Computed values

With r2SCAN shifted to the HSE06 gap + spin-orbit coupling, we obtain for K1 Lu1 Po2 in P6$_3$/mmc a n$_∞$ of 2.86, an electronic dielectric constant of 8.16, an index of refraction n for 589 nm light of 3.68, a long-wavelength birefringence of 0.264, a birefringence (λ = 589 nm) of 0.558 and an absorption threshold for vertical transitions at α = 1 μm⁻¹ of 1.52 eV.

With r²SCAN, we obtain for Ag2 In3 Sr3 in Cmcm a plasma energy of 2.89 eV, a root mean square (RMS) electron velocity on the Fermi surface of 3.82 ×10⁵ m/s, a ρ$_{0λ}$ product of 25.2 ×10⁻¹⁶ Ω m², a lowest free-carrier plasma energy of 2.14 eV, a maximum plasma frequency of 3.43 eV and a figure of merit ρλ along the optimal transport axis of 19.2 ×10⁻¹⁶ Ω m².

Calculations on Sr2ZnSbP in Cmc21 with r2SCAN+rVV10 and r2SCAN yield a single-crystal elastic constant C44 of 25.4 GPa, a single-crystal elastic constant C55 of 26.8 GPa and a single-crystal elastic constant C66 of 31.5 GPa.

With r²SCAN, we obtain for Ag3 C2 O8 in P2$_1$/c a single-crystal elastic constant C11 of 51.7 GPa, a single-crystal elastic constant C12 of 30.1 GPa, a single-crystal elastic constant C13 of 47.8 GPa, a single-crystal elastic constant C22 of 74.5 GPa, a single-crystal elastic constant C23 of 36.3 GPa and a single-crystal elastic constant C33 of 78.6 GPa.

Calculations on F-43m BeTe(110) on F-43m BP(110) with r2SCAN+rVV10 with HSE06 band edges yield a ΔE$_v$ (film relative to the substrate) of -0.308 eV and a ΔE$_c$ (film relative to the substrate) of 0.126 eV.

Calculations on P2 Sc1 Zr2 in P4/mbm with r²SCAN yield a V$_{zz}$ at the Sc nucleus of -3.43 ×10²¹ V/m², an EFG asymmetry parameter η at the Sc site of 0.00, an abs(C$_Q$) for Sc of 18.2 MHz, a highest ν$_{NQR}$(Sc) of 3.91 MHz, a V$_{zz}$ at the Zr nucleus of -5.71 ×10²¹ V/m² and an EFG asymmetry parameter η at the Zr site of 0.02.

With r2SCAN + spin-orbit coupling, we obtain for ZrTi2Ni2Pd2As4 in Pm (remark: The undoped crystal's own electrons and holes change the coefficient by 10 μV/K or more up to 10²⁰ per cm³ at 300 K, up to 10²¹ at 600 K and up to 10²¹ at 900 K, and the second set's often at heavier doping and lower temperature too. Those values, of which some even have their sign reversed, hang on the overlap, and on giving electrons and holes the same relaxation time. r2SCAN can close a real gap. HSE06 gives these bands no gap) an undoped thermopower at 300 K with ∇T along the direction of best electrical conduction of 8 uV/K, an undoped thermopower at 600 K with ∇T along the direction of best electrical conduction of 43 uV/K, an undoped thermopower at 900 K with ∇T along the direction of best electrical conduction of 50 uV/K, a thermopower S at 300 K (undoped, direction of second-highest electrical conductivity) of -33 uV/K, a thermopower S at 600 K (undoped, direction of second-highest electrical conductivity) of -37 uV/K and a thermopower S at 900 K (undoped, direction of second-highest electrical conductivity) of -32 uV/K.

Calculations on the Ag3 Hf1(012) surface in Pmmn with r²SCAN yield a γ$_{surf}$ of 1.41 J/m².

Calculations on SnSbO2Br in Cmcm with r2SCAN + spin-orbit coupling yield a magnitude of the valence-band spin splitting of 0.00 meV, a valence-band spin-splitting constant of 0.00 eV Å, a spin splitting Δ$_{CB}$ of 0.00 meV and a conduction band spin splitting parameter α$_c$ of 0.00 eV Å.

Calculations on the F-P pair (F$_{i}$–P$_{Si}$) in zinc blende SiGe (alloy with ordered site occupancy) with HSE yield a net magnetic moment of the defect with charge 0 of 0 μ_B.

With r²SCAN, we obtain for Cu5 O13 P3 in P2$_1$/m an average Bader charge of Cu of 1.31 e, an average Bader charge of P of 3.87 e and an average Bader charge of O of -1.40 e.

Calculations on Co10NiPtAl4 in Imm2 with WC yield a density of states N(E) averaged over approximately E$_F$ ± 0.4 eV of 1.195 states/eV per atom, a spin polarization near E$_F$ of -64.06 % and a largest local spin magnetic moment μ$_{spin}$ of 1.321 μ_B.

With r²SCAN, we obtain for Gd1 P1 S1 in Pnma (remark: without LO-TO splitting) an ω$_{max}$(Γ) of 427 cm⁻¹.

With r²SCAN, we obtain for the Hg2 Se3 Zn1(11$\bar{2}$0) surface in P3m1 (6.3 Å thick film) a γ$_{surf}$ of 0.25 J/m².

Calculations on As1 Ga2 In3 P4 in R3m with r²SCAN yield an enthalpy of formation of -0.38 eV atom⁻¹.

Calculations on SmMgPd in P-62m with r²SCAN yield an ε$_1$ at 633 nm of -8.5 and an imaginary relative permittivity (2nk) at 633 nm of 17.

With r²SCAN, we obtain for Ba1 Na1 Pb4 Pt2 in Amm2 an electron occupation of the 6p subshell per lead atom of 2.7 and a centre of gravity of the occupied Pb 6p states with respect to the Fermi energy of -2.61 eV.

With r2SCAN+rVV10, we obtain for CsPaOSe2 in P21/m a mean atomic volume of 31.8 Å^3/atom.

With HSE, we obtain for substitutional Hf on the Al site (Hf$_{Al}$) in aluminum nitride a (1+/0) donor level above the valence band of 4.94 eV, a (1+/0) donor level below the conduction band of 0.66 eV, a (0/1-) acceptor level above the valence band of 5.45 eV and a (0/1-) acceptor level below the conduction band of 0.15 eV.

With r2SCAN+rVV10, we obtain for Cl4 Li1 Sr1 Tl1 in P2$_1$/m an electron effective mass of 0.97 mₑ.

Calculations on Ca4Al6O13 in I-43m with HSE yield a proportion of heat-carrying phonon scattering due to 4-phonon interactions at 300 K (Peierls-Boltzmann equation, HSE06 hybrid functional) of 7.4 %.

Calculations on Cd3STe2 in Imm2 (-2% biaxial strain in the (001) plane) with PET-OMAD-S+D3(BJ) (machine-learned potential) yield a mean atomic volume of 29.3 Å^3/atom.

Calculations on La on Ca's site in Ca5(BO3)3F in Cm (site 4b at 0.23 0.18 0.64) with r2SCAN with HSE06 band edges (remark: further charges may be stable) yield an unpaired electron count at charge +1 of 0.00 and an unpaired electron count at charge 0 of 1.

Calculations on the Ir1 Ti1(111) surface in Cmmm with r²SCAN yield a work function Φ of 4.03 eV.

With r²SCAN, we obtain for SrAgIn5 in P4/mmm an enthalpy of formation of -0.25 eV atom⁻¹.

With r²SCAN, we obtain for Cs2 Ge3 O9 Zr1 in P6$_3$/m an E(VB) − E(VB−1) of 0.00 eV.

Calculations on Mg2Se3O8 in C2/c with r²SCAN yield a mean atomic volume of 14.4 Å^3/atom.

Calculations on P$\bar{3}$m1 CaCd$_2$As$_2$(0001) on top of P6$_3$/mmc WSe$_2$(0001) with r2SCAN+rVV10 yield a work of separation of 0.415 J/m², a shortest distance across the interface of 2.96 Å and a dipole potential step across the interface of 0.121 eV.

With r²SCAN, we obtain for Lu3Tl5 in Cmcm a calculated band gap of 0.00 eV.

With r²SCAN, we obtain for Bi1 Ga1 O6 Pt1 in P$\bar{3}$1c a DOS at the Fermi level of 0.14 per eV per atom.

Calculations on I4/mcm Zr$_2$Ni(101) on top of I4/mmm Bi$_2$O$_2$Te(101) with r2SCAN+rVV10 yield a shortest distance across the interface of 1.91 Å.

Calculations on Ta on Ti's site in anatase TiO2 in I41/amd (in the growth that favours it most) with r2SCAN with HSE06 band edges (remark: further charges may be stable) yield a defect formation enthalpy with the Fermi energy at midgap of -1.60 eV.